DFT results

r2SCAN + SOC predicts that p-type carriers in triclinic CsSb₂S₄ (space group P1̄) has a (S²σ/τ)_max at T = 600 K of 14 ×10¹⁰ W/(m K² s) and a (S²σ/τ)_max at T = 900 K of 18 ×10¹⁰ W/(m K² s).

HSE06 + SOC gives p-type carriers in monoclinic Zr(AsO₄)F (space group C2/m) (remark: The holes are so heavy that they may hop rather than move in bands, which the calculation assumes) a (S²σ/τ)_max at T = 300 K of 14 ×10¹⁰ W/(m K² s), a (S²σ/τ)_max at T = 600 K of 17 ×10¹⁰ W/(m K² s) and a (S²σ/τ)_max at T = 900 K of 18 ×10¹⁰ W/(m K² s).

r2SCAN + SOC predicts that electrons in Sn4SeS3 (space group Pm) (remark: The undoped crystal's own electrons and holes change the coefficient by 10 μV/K or more up to 10¹⁸ per cm³ at 900 K, and the second set's often at heavier doping and lower temperature too. Those values hang on the gap, and on giving electrons and holes the same relaxation time. r2SCAN usually makes a gap too narrow. HSE06 gives these bands a gap of 0.99 eV) has a (S²σ/τ)_max at T = 300 K subject to abs(S) ≥ 100 μV/K of 4.7 ×10¹⁰ W/(m K² s) and a (S²σ/τ)_max at T = 600 K subject to abs(S) ≥ 100 μV/K of 44 ×10¹⁰ W/(m K² s).

r2SCAN + SOC predicts that conduction electrons in hexagonal Ga₂P₃O₉F₃ (space group P6₃/m) has a (S²σ/τ)_max at T = 300 K of 3.1 ×10¹⁰ W/(m K² s), a (S²σ/τ)_max at T = 600 K of 8.4 ×10¹⁰ W/(m K² s) and a (S²σ/τ)_max at T = 900 K of 15 ×10¹⁰ W/(m K² s).

HSE06 + SOC predicts that p-type carriers in tetragonal Si₂BAs (space group I4̄2d) has a (S²σ/τ)_max at T = 300 K subject to abs(S) ≥ 100 μV/K of 10 ×10¹⁰ W/(m K² s) and a (S²σ/τ)_max at T = 600 K subject to abs(S) ≥ 100 μV/K of 40 ×10¹⁰ W/(m K² s).

r2SCAN + SOC predicts that p-type carriers in tetragonal Cs₃SiF₇ (space group P4/mbm) has a (S²σ/τ)_max at T = 300 K of 36 ×10¹⁰ W/(m K² s), a (S²σ/τ)_max at T = 600 K of 46 ×10¹⁰ W/(m K² s) and a (S²σ/τ)_max at T = 900 K of 48 ×10¹⁰ W/(m K² s).

HSE06 + SOC predicts that holes in WO3 (space group P21/c) has a (S²σ/τ)_max at T = 300 K of 18 ×10¹⁰ W/(m K² s), a (S²σ/τ)_max at T = 600 K of 45 ×10¹⁰ W/(m K² s) and a (S²σ/τ)_max at T = 900 K of 64 ×10¹⁰ W/(m K² s).

r2SCAN + SOC predicts that p-type carriers in tetragonal Ba₂Y₂O₅ (space group P4/mmm) has a (S²σ/τ)_max at T = 300 K of 7.4 ×10¹⁰ W/(m K² s), a (S²σ/τ)_max at T = 600 K of 29 ×10¹⁰ W/(m K² s) and a (S²σ/τ)_max at T = 900 K of 47 ×10¹⁰ W/(m K² s).